compound, space group, system, functional, average isomer shift relative to InSb [mm/s]
La₂Pd₃AgSb₄, P4̄m2, Mössbauer hyperfine parameters of 121Sb, r2SCAN meta-GGA, 0.63
Rh₄Sb₃As, Pm, Mössbauer hyperfine parameters of 121Sb, r2SCAN meta-GGA, 0.97